amorphous Ga56Al36Sn8 oxide / DFT-r2SCAN (remark: a learned potential made the glass) / static dielectric constant 9.574
K7SrY2B15O30 (R32) / DFT-HSE06 / calculated band gap 6.2 eV
CrVO4 (C2/m) / r²SCAN+U / quadrupole coupling size (V) 4.29 MHz / highest NQR line (V) 0.919 MHz
TiVSi4 (001) surface (C2/m), thickness t = 7.1 Å / DFT-PBEsol / density of states within about 0.2 eV of the Fermi level 0.398 states/eV per atom
Ag2Cr3NbS8 (P2221) / DFT-r2SCAN / electron density of states mass 1.0 m_e / effective density of conduction states at 300 K 2.6e+19 per cm³ / distance to the next conduction band of its spin 0.00 eV / hole mass 0.63 m_e / hole density of states mass 0.87 m_e / effective density of valence states at 300 K 2.1e+19 per cm³
La2AlCrO6 (C2/m), at T = 600 K / r²SCAN+U / lattice thermal conductivity within one 100 nm grain (a) 2.5 W/(m K) / lattice thermal conductivity within one 100 nm grain (b) 3.0 W/(m K) / lattice thermal conductivity within one 100 nm grain (c) 2.9 W/(m K)
ZrS2 (001) surface (Fd-3m), thickness t = 5.1 Å / HISS / calculated smallest direct gap 2.751 eV
Nd5Bi3 (P63/mcm) / r²SCAN+rVV10 / mean Bader charge (Nd) 1.03 e / mean Bader charge (Bi) -1.71 e